Within DFT-HSE06, Ge7SiAs8Se8 [Fdd2] is found to have a calculated minimum direct band gap of 2.22 eV.